{"formula": "LiBaCa2", "sg": "P4mm", "xc": "DFT (r2SCAN)", "remark": "the magnetic order is undecided", "net magnetic moment [μB per formula unit]": 0.3}
{"formula": "LaBi", "sg": "Fm-3m", "xc": "DFT (r2SCAN)", "net magnetic moment [μB per formula unit]": 0.00}
{"formula": "Ba4GdAs2P2", "sg": "Cmce", "xc": "PBE+U", "remark": "another spin order may be lower", "total magnetic moment [μB per formula unit]": 7.33}
{"formula": "Mn2Co3NiAu2N", "sg": "Fmm2", "xc": "DFT (LDA)", "remark": "another spin order may be lower", "total magnetic moment [μB per formula unit]": 9.89}
{"formula": "zinc(II) oxide", "sg": "Pnma", "xc": "r2SCAN+rVV10", "net moment per formula unit [μB]": 0.00}
{"formula": "YPd2Al", "sg": "P63/mmc", "xc": "DFT (r2SCAN)", "total magnetic moment per formula unit [μB]": 0.00}
{"formula": "La2Au", "sg": "Pnma", "xc": "DFT (r2SCAN)", "magnetic moment per formula unit [μB]": 0.00}
{"formula": "RbIn3Al4Se8", "sg": "P1", "xc": "r2SCAN+rVV10", "magnetic moment [μB per formula unit]": 0.00}
{"formula": "Mg4ZnSe5", "sg": "Cmc21", "xc": "HSEsol", "net moment per formula unit [μB]": 0.00}
{"formula": "CoPt4Cu3", "sg": "I4/mmm", "xc": "hybrid DFT (HSE06)", "total magnetization per formula unit [μB]": 0.00}
{"formula": "Tl2ZnBr4", "sg": "Ibam", "xc": "r2SCAN+rVV10", "total magnetic moment [μB per formula unit]": 0.00}
{"formula": "NpBr3·6H2O", "sg": "P2/c", "xc": "r2SCAN+rVV10", "net magnetic moment [μB/formula unit]": 0.00}
{"formula": "Na2TeBr6", "sg": "P-31m", "xc": "r2SCAN+rVV10", "total magnetic moment [μB per formula unit]": 0.00}
{"formula": "Li3AlSe3", "sg": "P1", "xc": "r2SCAN+rVV10", "net magnetic moment [μB/formula unit]": 0.00}
{"formula": "HfFeRu4Ge2", "sg": "I41/amd", "xc": "DFT-PBE", "net magnetic moment [μB per formula unit]": 4.02}
{"formula": "Pb3Cd2O8", "sg": "P63mc", "xc": "DFT (r2SCAN)", "total spin moment per formula unit [μB]": 0.00}
{"formula": "Be3Sn2P4Se", "sg": "F222", "xc": "DFT (r2SCAN)", "total magnetic moment [μB per formula unit]": 0.00}
{"formula": "MgTaN2", "sg": "P63/mmc", "xc": "DFT (r2SCAN)", "remark": "the magnetic order is undecided", "total magnetic moment [μB/formula unit]": 0.7}
{"formula": "Zr2Ni3P3", "sg": "Pnma", "xc": "DFT (r2SCAN)", "magnetic moment [μB per formula unit]": 0.00}
{"formula": "SiS", "sg": "Cmcm", "xc": "vdW-DF-cx", "total magnetic moment [μB per formula unit]": 0.00}
{"formula": "Cu2HgBeO5", "sg": "P1", "xc": "r2SCAN+rVV10", "total magnetic moment [μB per formula unit]": 0.00}
{"formula": "NaLi4CuN2", "sg": "Imm2", "xc": "DFT (r2SCAN)", "net magnetic moment [μB/formula unit]": 0.00}
{"formula": "Bi2In4S9", "sg": "P21/m", "xc": "r2SCAN+rVV10", "magnetic moment per formula unit [μB]": 0.00}
{"formula": "Ta3SI7", "sg": "P3m1", "xc": "r2SCAN+rVV10", "magnetic moment per formula unit [μB]": 0.00}
{"formula": "RuFe", "sg": "Cmmm", "xc": "vdW-DF2", "remark": "another spin order may be lower", "total magnetic moment [μB per formula unit]": 3.07}
{"formula": "Sr8As2N3", "sg": "C2/m", "xc": "r2SCAN+rVV10", "total magnetic moment [μB/formula unit]": 0.86}
{"formula": "Fe4Co2SnSi", "sg": "P-4m2", "xc": "DFT (r2SCAN)", "magnetic moment per formula unit [μB]": 11.61}
{"formula": "CoVS3", "sg": "P21/m", "xc": "r2SCAN+rVV10", "magnetic moment per formula unit [μB]": 0.00}
{"formula": "Fe2TiO4", "sg": "Imma", "xc": "LAK", "magnetic moment per formula unit [μB]": 0.49}
{"formula": "CsS2", "sg": "P1", "xc": "r2SCAN+rVV10", "total magnetic moment per formula unit [μB]": 0.00}
{"formula": "SbCrN", "sg": "P4/nmm", "xc": "DFT-PBE", "magnetic moment per formula unit [μB]": 0.20}
{"formula": "CaTiBr5", "sg": "C2/c", "xc": "DFT-PBEsol", "remark": "another spin order may be lower", "net moment [μB/formula unit]": 1.00}